DFT results

scandium silicide (Sc$_{5}$Si$_{3}$) in P6$_{3}$/mcm, No. 193, for T = 600 K
functional: r²SCAN
remark: metallic, and in good metals electrons carry most of the heat; by r2SCAN, their part is 7.9 W/(m K) at 300 K; the lattice part leaves out scattering by electrons, so may be too high
κ$_{L}$,a: 3.6 W m-1 K-1
κ$_{ph}$ ∥ b: 3.6 W m-1 K-1
phonon thermal conductivity parallel to c: 2.6 W m-1 K-1